Computed values

Li<sub>2</sub>GaMnSe<sub>4</sub> (#10) by DFT-PBEsol → cell volume 147.9 Å³, number of formula units Z 1, volume per atom 18.49 Å³
CsMg<sub>4</sub>SbAs<sub>2</sub> (#123) by DFT (LDA) → cell volume (8 atoms) 216.9 Å³
In<sub>3</sub>GaSe<sub>3</sub>S (#156) by PBE+D3(BJ) → cell volume V 219.6 Å³, number of formula units Z 1
KSr<sub>2</sub>AsCl<sub>2</sub> (#187) by revPBE → conventional cell volume 205.1 Å³, number of formula units Z 1
YAuSi (#186) by DFT-HSE06 → volume of the unit cell (6 atoms) 121.9 Å³
Zr<sub>2</sub>CoNi<sub>6</sub> (#12) by DFT-r2SCAN → unit cell volume (18 atoms) 228.8 Å³, volume per atom 12.71 Å³
GaAl<sub>3</sub>P<sub>4</sub> (#215) by DFT-r2SCAN → unit-cell volume 164.0 Å³, number of formula units Z 1
TiCu3 (Pmmn) by DFT-r2SCAN → conventional cell volume (8 atoms) 100.8 Å³, volume per atom 12.60 Å³
Ag8V7PoF48 (C2/m) by DFT-r2SCAN → volume of the unit cell (Z = 2) 1956 Å³, volume per atom 15.28 Å³
TaMoN (#129) by BEEF-vdW → volume of the conventional unit cell (6 atoms) 75.35 Å³, volume per atom 12.56 Å³
Mn<sub>2</sub>Cr<sub>3</sub>GaS<sub>8</sub> (#166) by DFT-r2SCAN (remark: not the ground state) → cell volume (hexagonal axes) 785.4 Å³, number of atoms in the cell 42
MgCdZn<sub>2</sub>O<sub>4</sub> (#8) by PBE+D3(BJ) → unit-cell volume 212.5 Å³, number of formula units Z 2, volume per atom 13.28 Å³
TaMoSi<sub>4</sub>C<sub>6</sub> (#156) by DFT-r2SCAN → unit cell volume 136.9 Å³, number of atoms in the cell 12, volume per atom 11.41 Å³
Sn (#191) by DFT-r2SCAN → volume of the unit cell (1 atom) 27.47 Å³, volume per atom 27.47 Å³
PrPt (#62) by DFT-PBEsol → volume of the unit cell 190.7 Å³, number of formula units Z 4
C15 CaPd<sub>2</sub> by DFT-PBEsol → volume of the unit cell 440.2 Å³, number of atoms in the cell 24, volume per atom 18.34 Å³